First-principles data

Mg2AgGa3 (Pmm2); r2SCAN; ΔE_hull 37 meV/atom; cohesive energy of the solid 2.59 eV per atom; DOS at E_F 0.31 per eV per atom; bare Sommerfeld coefficient 4.44 mJ/(mol K²); volumetric mass density 5.60 g/cm3
a-(SiO2)0.59(MgO)0.317(La2O3)0.06(K2O)0.033; r2SCAN+rVV10 (remark: a learned potential made the glass); S_vib(300 K) 2.01 k_B per atom; zero-point vibrational energy 88.7 meV/atom
D022 NbGa3; PBEsol+DMFT; linear specific heat coefficient γ 1.584 mJ/(mol K²)
HfPd2Cu (P4/mmm); r2SCAN; ΔE_hull 90 meV/atom; cohesive energy of the solid 5.19 eV per atom; DOS at E_F 0.28 per eV per atom; bare Sommerfeld coefficient 2.68 mJ/(mol K²); volumetric mass density 12.08 g/cm3; energy of formation including the spin-orbit interaction -0.574 eV per atom
Nb3VB7 (Cmcm); r2SCAN; ΔE_hull 31 meV/atom; cohesive energy of the solid 6.88 eV per atom; DOS at E_F 0.24 per eV per atom; bare Sommerfeld coefficient 6.3 mJ/(mol K²); volumetric mass density 6.56 g/cm3
Ba4SrAg (P21/m); r2SCAN; ΔE_hull 40 meV/atom; cohesive energy of the solid 2.20 eV per atom; DOS at E_F 0.77 per eV per atom; bare Sommerfeld coefficient 10.80 mJ/(mol K²); volumetric mass density 3.74 g/cm3
La3MgCo8 (R3m); r2SCAN; ΔE_hull 127 meV/atom; cohesive energy of the solid 4.20 eV per atom; DOS at E_F 0.62 per eV per atom; bare Sommerfeld coefficient 17.6 mJ/(mol K²); volumetric mass density 7.80 g/cm3
HfNiRu2B (P4/mmm); r2SCAN; ΔE_hull 35 meV/atom; cohesive energy of the solid 6.49 eV per atom; DOS at E_F 0.23 per eV per atom; bare Sommerfeld coefficient 2.75 mJ/(mol K²); volumetric mass density 11.49 g/cm3; energy of formation including the spin-orbit interaction -0.527 eV per atom
SnSiFe6Ge4 (P6/mmm); PBEsol+DMFT; linear specific heat coefficient γ 209.8 mJ/(mol K²)
HfTi3N4 (Cmmm); r2SCAN; ΔE_hull 31 meV/atom; cohesive energy of the solid 6.85 eV per atom; DOS at E_F 0.41 per eV per atom; bare Sommerfeld coefficient 7.84 mJ/(mol K²); volumetric mass density 7.80 g/cm3; energy of formation including the spin-orbit interaction -1.905 eV per atom
MgHgS2 (P3m1); r2SCAN; S_vib(50 K) 27.6 J/(mol K); S_vib(100 K) 56.4 J/(mol K); S_vib(200 K) 104.4 J/(mol K); S_vib(298 K) 139.2 J/(mol K); S_vib(600 K) 205.6 J/(mol K); S_vib(1000 K) 255.6 J/(mol K)
FeCr2S4 (C2/m); PBEsol+DMFT; linear specific heat coefficient γ 16.268 mJ/(mol K²)
CH5B9Br5Cs (P4/nmm); r2SCAN+rVV10; S_vib(50 K) 90 J/(mol K); S_vib(100 K) 178 J/(mol K); S_vib(200 K) 302 J/(mol K); S_vib(298 K) 403 J/(mol K); S_vib(600 K) 647 J/(mol K); S_vib(1000 K) 872 J/(mol K)
AgGeTeSe (P4mm); r2SCAN+rVV10; ΔE_hull 60 meV/atom; cohesive energy of the solid 3.21 eV per atom; DOS at E_F 0.35 per eV per atom; bare Sommerfeld coefficient 3.32 mJ/(mol K²); volumetric mass density 6.64 g/cm3; energy of formation including the spin-orbit interaction -0.097 eV per atom
La2Rh3Sn5 (Ibam); r2SCAN; ΔE_hull 0.0 meV/atom; cohesive energy of the solid 4.84 eV per atom; DOS at E_F 0.48 per eV per atom; bare Sommerfeld coefficient 11.4 mJ/(mol K²); volumetric mass density 8.61 g/cm3; energy of formation including the spin-orbit interaction -0.787 eV per atom
Sb8Se3 (R-3m); r2SCAN+D4, harmonic, at constant volume; harmonic heat capacity at 298 K by r2SCAN 267 J/(mol K)
TiRhCu (C2/c); r2SCAN; ΔE_hull 44 meV/atom; cohesive energy of the solid 5.18 eV per atom; DOS at E_F 0.43 per eV per atom; bare Sommerfeld coefficient 3.03 mJ/(mol K²); volumetric mass density 8.58 g/cm3
ScHf2Ga9 (P4/mmm); r2SCAN; ΔE_hull 24 meV/atom; cohesive energy of the solid 3.95 eV per atom; DOS at E_F 0.29 per eV per atom; bare Sommerfeld coefficient 8.0 mJ/(mol K²); volumetric mass density 8.49 g/cm3; energy of formation including the spin-orbit interaction -0.420 eV per atom
Zr2Pd4GaAl (P-3m1); r2SCAN; ΔE_hull 32 meV/atom; cohesive energy of the solid 5.10 eV per atom; DOS at E_F 0.66 per eV per atom; bare Sommerfeld coefficient 12.48 mJ/(mol K²); volumetric mass density 8.58 g/cm3
Y4Rh3 (I-43d); r2SCAN; ΔE_hull 49 meV/atom; cohesive energy of the solid 5.43 eV per atom; DOS at E_F 0.59 per eV per atom; bare Sommerfeld coefficient 9.73 mJ/(mol K²); volumetric mass density 7.01 g/cm3
Mg5Ag2In (I4/mcm); r2SCAN; ΔE_hull 49 meV/atom; cohesive energy of the solid 2.20 eV per atom; DOS at E_F 0.26 per eV per atom; bare Sommerfeld coefficient 4.96 mJ/(mol K²); volumetric mass density 4.47 g/cm3
MoZn5 (P-62m); PBEsol+DMFT; linear specific heat coefficient γ 6.060 mJ/(mol K²)
Nb14PtGa (Cmmm); r2SCAN; ΔE_hull 47 meV/atom; cohesive energy of the solid 6.31 eV per atom; DOS at E_F 0.91 per eV per atom; bare Sommerfeld coefficient 34.4 mJ/(mol K²); volumetric mass density 9.23 g/cm3; energy of formation including the spin-orbit interaction -0.150 eV per atom
Hf6ZrTi (Amm2); r2SCAN; ΔE_hull 33 meV/atom; cohesive energy of the solid 6.04 eV per atom; DOS at E_F 0.68 per eV per atom; bare Sommerfeld coefficient 12.72 mJ/(mol K²); volumetric mass density 11.47 g/cm3; energy of formation including the spin-orbit interaction 0.022 eV per atom